DFT results

fcc Pr (Fm-3m), (100) surface / r²SCAN / work function φ: 2.66 eV [observed: Pr (P63/mmc): work function 2.7 eV (mean of literature values)]
Co4Ni5(100) slab (I4/mmm, No. 139), film thickness 3.7 Å / HSE / work function φ: 4.32 eV
Sr3Ga8 (Immm), (011) surface / r²SCAN / work function φ: 2.84 eV
V2Fe4ZnSi (P4/mmm), (312) surface / r²SCAN / work function φ: 4.10 eV
Sc6PS5(10-1) slab (C2/m, No. 12), top layer Sc6PS5, then Sc6PS5 / r²SCAN / work function φ: 2.78 eV
V3Mo8(100) slab (C2/m, No. 12), film thickness 9.4 Å / HSE / work function φ: 4.33 eV
KWO3 (Pm-3m), (210) surface / r2SCAN+rVV10 / work function φ: 2.99 eV
TiRu2Ni3Al4, (110) slab, thickness ≈ 8 Å / HSE / work function φ: 4.64 eV
Tb3Ga8(11-4) slab (C2/m, No. 12) / r²SCAN / work function φ: 4.11 eV
Li2Cu3(101) slab (P-1, No. 2) / r²SCAN / work function φ: 2.90 eV
Sc3ZnAl3Ge2(10-10) slab (P-62m, No. 189), film thickness 11.7 Å / HISS / work function φ: 3.30 eV
PtBi2Se(11-20) slab (R-3m, No. 166), film thickness 4.0 Å / HISS / work function φ: 4.51 eV
Pd6TeS8 (Fm-3m), (100) surface / r2SCAN+rVV10 / work function φ: 4.71 eV
HfNi4Au (F-43m), (100) surface, no spin / GGA-PBEsol / work function φ: 5.00 eV
Ti3Rh2In3(0001) slab (P-62m, No. 189), top layer Rh2In3, then 3 Ti / r²SCAN / work function φ: 4.25 eV
Sc2Fe3Al(11-20) slab (P63/mmc, No. 194) / r²SCAN / work function φ: 3.80 eV
TaRu3(01-12) slab (R-3m, No. 166), top layer TaRu, then 2 Ru and TaRu / r²SCAN / work function φ: 4.72 eV
Cs2Rb4O (I4/mmm), (001) surface / r²SCAN / work function φ: 1.88 eV
IrCu2(0001) slab (P-3m1, No. 164), film thickness 12.6 Å / WC / work function φ: 5.24 eV
CaIn2Ir4Ge4, (001) slab, thickness ≈ 13 Å, indices referred to the ordered cell, Si substituted for the outermost Ge / HSE / work function φ: 5.00 eV
Au4Al(010) slab (Cmmm, No. 65), film thickness 4.9 Å / HSE / work function φ: 4.65 eV
YMnRuSi2(103) slab (I-4m2, No. 119), top layer half a layer of Mn, then Ru / r²SCAN / work function φ: 3.80 eV
Sr2Sn2Bi (Cmmm), (110) surface, 8.7 Å film / HISS / work function φ: 3.40 eV
Mo4BSi(101) slab (P4/mcc, No. 124), film thickness 7.4 Å / HSE / work function φ: 4.28 eV
rhodium monosilicide (RhSi) (P21/c, No. 14), (10-2) surface, top layer Si, then Rh / r²SCAN / work function φ: 4.79 eV
MgMo2O5(023) slab (Cmcm, No. 63) / r²SCAN / work function φ: 3.70 eV
V4Al23(0001) slab (P63/mmc, No. 194), top layer half a layer of Al, then 4 Al / r²SCAN / work function φ: 4.20 eV
Hf3Be2C4(100) slab (Pnnm, No. 58) / r²SCAN / work function φ: 3.27 eV
YbFe4Ge2(100) slab (P42/mnm, No. 136), film thickness 7.1 Å / HSE (remark: doubtful) / work function φ: 4.47 eV
Fe13Si2(1-10) slab (P-1, No. 2) / r²SCAN / work function φ: 4.10 eV
HfTiSe4(100) slab (P2/m, No. 10) / optB86b-vdW / work function φ: 5.52 eV
perovskite MgNi3C(100) slab, top layer MgNi, then Ni2C / r²SCAN / work function φ: 4.15 eV